Computed values

formula & space group & functional & remark & result \\
\hline
YbMn2Ge2 & I4/mmm & MS-B86bl & not the ground state & unit-cell volume 167.7 Å³; number of formula units Z 2; volume per atom 16.77 Å³ \\
Rb2AuTlF6 & Fm-3m & MACE-MPA-0 (machine-learned potential) & - & unit cell volume 805.7 Å³; number of formula units Z 4 \\
Zn4RbP3 & R-3m, #166 & r²SCAN & - & cell volume (hexagonal axes) 494.0 Å³; number of formula units Z 3; volume per atom 20.58 Å³ \\
GaCu4Te5 & R3m, #160 & PET-OMAD-S (machine-learned potential) & - & unit cell volume (hexagonal axes, Z = 3) 765.0 Å³ \\